{"compound": "C40 titanium disilicide", "method": "DFT (r2SCAN)", "volume of the unit cell (Z = 3) [Å³]": 125.8, "volume per atom [Å³]": 13.98}
{"compound": "TiAg3Te4", "space_group": "P-43m", "method": "MACE-MPA-0 (machine-learned potential)", "volume of the unit cell [Å³]": 279.5, "number of formula units Z": 1, "volume per atom [Å³]": 34.93}
{"compound": "phosphorus oxynitride", "space_group": "P2221", "method": "DFT (r2SCAN)", "volume of the unit cell (Z = 4) [Å³]": 151.4}
{"compound": "Zn4GeTe5", "space_group": "I-4", "method": "r2SCAN+rVV10", "volume of the unit cell [Å³]": 597.0, "number of formula units Z": 2}
{"compound": "HgInGa4Te8", "space_group": "P-42m", "method": "BEEF-vdW", "volume of the unit cell (Z = 1) [Å³]": 487.7}
{"compound": "Mn4FePtPd4", "space_group": "P4mm", "method": "DFT-PBEsol", "remark": "not the ground state", "volume of the unit cell [Å³]": 141.1, "number of formula units Z": 1}
{"compound": "In2S2Te", "space_group": "I41md", "method": "hybrid DFT (HSE06)", "volume of the unit cell [Å³]": 653.5, "number of atoms in the cell": 20}
{"compound": "Mg2GeSe4", "space_group": "I-42m", "method": "r2SCAN+SOC", "volume of the unit cell (14 atoms) [Å³]": 387.6}